With r2SCAN+rVV10, we obtain for the cesium hafnium selenide Cs2HfSe3 (#63) an electron density of states mass of 1.5 m_e, an effective density of conduction states at 300 K of 4.7e+19 per cm³, a distance to the next conduction band of 0.79 eV, a hole mass of 0.55 m_e, a hole density of states mass of 1.9 m_e and an effective density of valence states at 300 K of 6.6e+19 per cm³.
Calculations on the rubidium cadmium phosphide RbCdP (#187) with r2SCAN+rVV10 yield an electron density of states mass of 0.10 m_e, an effective density of conduction states at 300 K of 8.5e+17 per cm³, a distance to the next conduction band of 1.81 eV, a hole mass of 0.43 m_e, a hole density of states mass of 1.3 m_e and an effective density of valence states at 300 K of 3.5e+19 per cm³.
Calculations on the cesium lanthanum oxide CsLaO2 (#166) with r²SCAN yield an electron density of states mass of 1.3 m_e, an effective density of conduction states at 300 K of 3.6e+19 per cm³, a distance to the next conduction band of 2.38 eV, a hole mass of 1.7 m_e, a hole density of states mass of 7.0 m_e and an effective density of valence states at 300 K of 4.6e+20 per cm³.
Calculations on Zr(SeO3)2 (#164) with r2SCAN+rVV10 yield an electron density of states mass of 2.4 m_e, an effective density of conduction states at 300 K of 9.3e+19 per cm³, a distance to the next conduction band of 0.00 eV, a hole mass of 2.2 m_e, a hole density of states mass of 2.3 m_e and an effective density of valence states at 300 K of 8.8e+19 per cm³.
With r2SCAN+rVV10, we obtain for K2TcBrCl5 (#107) an electron density of states mass of 3.1 m_e, an effective density of conduction states at 300 K of 1.4e+20 per cm³, a distance to the next conduction band of its spin of 0.09 eV, a hole mass of 2.2 m_e, a hole density of states mass of 3.4 m_e and an effective density of valence states at 300 K of 1.6e+20 per cm³.
With r²SCAN, we obtain for the cesium thallium zinc fluoride CsTl2ZnF5 (#140) an electron density of states mass of 0.51 m_e, an effective density of conduction states at 300 K of 9.1e+18 per cm³, a distance to the next conduction band of 0.23 eV, a hole mass of 1.5 m_e, a hole density of states mass of 5.0 m_e and an effective density of valence states at 300 K of 2.8e+20 per cm³.
Calculations on the silver manganese indium sulfide AgMn2InS4 (#121) with r²SCAN yield an electron density of states mass of 0.34 m_e, an effective density of conduction states at 300 K of 5e+18 per cm³, a distance to the next conduction band of its spin of 0.86 eV, a hole mass of 3.6 m_e, a hole density of states mass of 6.8 m_e and an effective density of valence states at 300 K of 4.5e+20 per cm³.
With r2SCAN+rVV10, we obtain for C14H12N4O3S (#4) an electron density of states mass of 15 m_e, an effective density of conduction states at 300 K of 1.5e+21 per cm³, a distance to the next conduction band of 0.00 eV, a hole mass of 6.3 m_e, a hole density of states mass of 5.7 m_e and an effective density of valence states at 300 K of 3.4e+20 per cm³.
Calculations on the cesium thallium protactinium fluoride Cs2TlPaF8 (#119) with r²SCAN yield an electron density of states mass of 46 m_e, an effective density of conduction states at 300 K of 7.9e+21 per cm³, a distance to the next conduction band of 0.00 eV, a hole mass of 4.4 m_e, a hole density of states mass of 6.8 m_e and an effective density of valence states at 300 K of 4.5e+20 per cm³.
With r2SCAN+rVV10, we obtain for the sodium mercury chloride NaHg2Cl5 (#1) an electron density of states mass of 0.59 m_e, an effective density of conduction states at 300 K of 1.1e+19 per cm³, a distance to the next conduction band of 0.97 eV, a hole mass of 1.4 m_e, a hole density of states mass of 4.9 m_e and an effective density of valence states at 300 K of 2.7e+20 per cm³.
With r2SCAN+U, we obtain for KMg2FeAlSi3O12 (#1) an electron density of states mass of 11 m_e, an effective density of conduction states at 300 K of 9.5e+20 per cm³, a distance to the next conduction band of its spin of 0.89 eV, a hole mass of 4.5 m_e, a hole density of states mass of 11 m_e and an effective density of valence states at 300 K of 8.9e+20 per cm³.
With r²SCAN, we obtain for AgCd2IO6 (R3) an electron density of states mass of 0.24 m_e, an effective density of conduction states at 300 K of 3e+18 per cm³, a distance to the next conduction band of 4.08 eV, a hole mass of 4.3 m_e, a hole density of states mass of 5.9 m_e and an effective density of valence states at 300 K of 3.6e+20 per cm³.
Calculations on C10H10Br6CuN2 (#2) with r2SCAN+rVV10 yield an electron density of states mass of 8.9 m_e, an effective density of conduction states at 300 K of 6.7e+20 per cm³, a distance to the next conduction band of its spin of 0.00 eV, a distance to the conduction bottom of the other spin of 1.42 eV, a hole mass of 11 m_e and a hole density of states mass of 4.5 m_e.
Calculations on the radium iron nitride RaFeN3 (#63) with r²SCAN yield an electron density of states mass of 1.6 m_e, an effective density of conduction states at 300 K of 5.2e+19 per cm³, a distance to the next conduction band of its spin of 0.46 eV, a hole mass of 3.4 m_e, a hole density of states mass of 8.6 m_e and an effective density of valence states at 300 K of 6.4e+20 per cm³.
With r²SCAN, we obtain for PrSbO4 (#14) an electron density of states mass of 0.56 m_e, an effective density of conduction states at 300 K of 1e+19 per cm³, a distance to the next conduction band of 1.65 eV, a hole mass of 5.5 m_e, a hole density of states mass of 7.8 m_e and an effective density of valence states at 300 K of 5.4e+20 per cm³.
With r2SCAN+rVV10, we obtain for the rubidium sodium calcium bromide Rb3Na3CaBr8 (#166) an electron density of states mass of 0.38 m_e, an effective density of conduction states at 300 K of 5.9e+18 per cm³, a distance to the next conduction band of 0.83 eV, a hole mass of 3.6 m_e, a hole density of states mass of 5.8 m_e and an effective density of valence states at 300 K of 3.5e+20 per cm³.
Calculations on CsCdPuSe3 (Cmcm) with r2SCAN+rVV10 yield an electron density of states mass of 4.3 m_e, an effective density of conduction states at 300 K of 2.3e+20 per cm³, a distance to the next conduction band of its spin of 0.07 eV, a distance to the conduction bottom of the other spin of 0.97 eV, a hole mass of 2.3 m_e and a hole density of states mass of 1.7 m_e.
With r2SCAN+rVV10, we obtain for AcHTe (#187) an electron density of states mass of 0.29 m_e, an effective density of conduction states at 300 K of 4e+18 per cm³, a distance to the next conduction band of 1.96 eV, a hole mass of 1.2 m_e, a hole density of states mass of 4.5 m_e and an effective density of valence states at 300 K of 2.4e+20 per cm³.
Calculations on the francium potassium manganese fluoride Fr2KMn2F7 (#139) with r2SCAN+U yield an electron density of states mass of 0.43 m_e, an effective density of conduction states at 300 K of 7.1e+18 per cm³, a distance to the next conduction band of its spin of 1.10 eV, a hole mass of 36 m_e, a hole density of states mass of 24 m_e and an effective density of valence states at 300 K of 2.9e+21 per cm³.
With r²SCAN, we obtain for the strontium silver neptunium sulfide Sr2AgNpS5 (#36) an electron density of states mass of 13 m_e, an effective density of conduction states at 300 K of 1.2e+21 per cm³, a distance to the next conduction band of its spin of 0.05 eV, a hole mass of 2.8 m_e, a hole density of states mass of 3.2 m_e and an effective density of valence states at 300 K of 1.4e+20 per cm³.
Calculations on Ba2PtTiO6 (Fm-3m) with r²SCAN yield an electron density of states mass of 3.8 m_e, an effective density of conduction states at 300 K of 1.9e+20 per cm³, a distance to the next conduction band of 0.00 eV, a hole mass of 2.5 m_e, a hole density of states mass of 11 m_e and an effective density of valence states at 300 K of 9.3e+20 per cm³.
Calculations on C16H14N2OS2 (C2) with r2SCAN+rVV10 yield an electron density of states mass of 7.4 m_e, an effective density of conduction states at 300 K of 5.1e+20 per cm³, a distance to the next conduction band of 0.00 eV, a hole mass of 31 m_e, a hole density of states mass of 11 m_e and an effective density of valence states at 300 K of 8.6e+20 per cm³.
Calculations on the cesium lithium ruthenium iodide Cs2LiRuI6 (#164) with r2SCAN+rVV10 yield an electron density of states mass of 6.9 m_e, an effective density of conduction states at 300 K of 4.6e+20 per cm³, a distance to the next conduction band of its spin of 0.76 eV, a hole mass of 5.4 m_e, a hole density of states mass of 5.9 m_e and an effective density of valence states at 300 K of 3.6e+20 per cm³.
Calculations on NiPd(BO3)2 (#148) with r2SCAN+U yield an electron density of states mass of 13 m_e, an effective density of conduction states at 300 K of 1.2e+21 per cm³, a distance to the next conduction band of its spin of 0.00 eV, a hole mass of 2.8 m_e, a hole density of states mass of 10 m_e and an effective density of valence states at 300 K of 7.9e+20 per cm³.
Calculations on the rubidium dysprosium sulfide RbDyS2 (#166) with r2SCAN+rVV10 yield an electron density of states mass of 1.3 m_e, an effective density of conduction states at 300 K of 3.8e+19 per cm³, a distance to the next conduction band of 2.71 eV, a hole mass of 0.86 m_e, a hole density of states mass of 1.8 m_e and an effective density of valence states at 300 K of 5.8e+19 per cm³.
With r2SCAN+rVV10, we obtain for C5H12ClNO (#14) an electron density of states mass of 3.9 m_e, an effective density of conduction states at 300 K of 1.9e+20 per cm³, a distance to the next conduction band of 0.08 eV, a hole mass of 7.1 m_e, a hole density of states mass of 11 m_e and an effective density of valence states at 300 K of 9.6e+20 per cm³.
Calculations on C15H12O5 (#2) with r2SCAN+rVV10 yield an electron density of states mass of 4.4 m_e, an effective density of conduction states at 300 K of 2.3e+20 per cm³, a distance to the next conduction band of 0.30 eV, a hole mass of 12 m_e, a hole density of states mass of 10 m_e and an effective density of valence states at 300 K of 8e+20 per cm³.
Calculations on LaNiTeO6 (#5) with r2SCAN+U yield an electron density of states mass of 2.9 m_e, an effective density of conduction states at 300 K of 1.2e+20 per cm³, a distance to the next conduction band of its spin of 3.13 eV, a distance to the conduction bottom of the other spin of 1.62 eV, a hole mass of 5.2 m_e and a hole density of states mass of 4.1 m_e.
Calculations on Cs3Cr2I9 (R-3c) with r2SCAN+U+rVV10 yield an electron density of states mass of 9.0 m_e, an effective density of conduction states at 300 K of 6.8e+20 per cm³, a distance to the next conduction band of its spin of 0.00 eV, a hole mass of 1.1 m_e, a hole density of states mass of 1.0 m_e and an effective density of valence states at 300 K of 2.6e+19 per cm³.
Calculations on Sc2InPuO8 (Cmmm) with r²SCAN yield an electron density of states mass of 10 m_e, an effective density of conduction states at 300 K of 8.4e+20 per cm³, a distance to the next conduction band of its spin of 0.05 eV, a hole mass of 2.6 m_e, a hole density of states mass of 3.5 m_e and an effective density of valence states at 300 K of 1.6e+20 per cm³.
With r2SCAN+rVV10, we obtain for the rubidium magnesium plutonium chloride RbMgPuCl6 (#163) an electron density of states mass of 13 m_e, an effective density of conduction states at 300 K of 1.2e+21 per cm³, a distance to the next conduction band of its spin of 0.00 eV, a distance to the conduction bottom of the other spin of 1.66 eV, a hole density of states mass of 24 m_e and an effective density of valence states at 300 K of 2.9e+21 per cm³.
Calculations on 36H-SiC (#156) with r²SCAN yield an electron density of states mass of 0.66 m_e, an effective density of conduction states at 300 K of 1.3e+19 per cm³, a distance to the next conduction band of 0.14 eV, a hole mass of 1.7 m_e, a hole density of states mass of 1.9 m_e and an effective density of valence states at 300 K of 6.6e+19 per cm³. Experiment gives SiC (phase not stated) a hole mass of 1 m_e (mean value).